| Formula | Space group | Method | Remark | Net magnetic moment [μB per formula unit] |
|---|---|---|---|---|
| Eu-Pb compound Eu3Pb | Pm-3m | r2SCAN | - | 21.8 |
| Fr2NaMoBr6 | Fm-3m | r2SCAN+U+rVV10 | - | 0.00 |
| CaMg2P2 | P-3m1 | HSE06 | - | 0.00 |
| LiPb2SbTe4 | C2/m | r2SCAN+rVV10 | - | 0.00 |
| calcium copper zinc oxide CaCu2Zn3O6 | P31m | PBEsol | another spin order may be lower | 1.99 |
| hafnium titanium hydride HfTi2H4 | Fd-3m | r2SCAN | - | 0.00 |
| niobium sulfide Nb2S5 | P21/m | r2SCAN | - | 0.00 |
| barium molybdenum nitride BaMo3N6 | P-62m | r2SCAN | the magnetic order is undecided | 0.00 |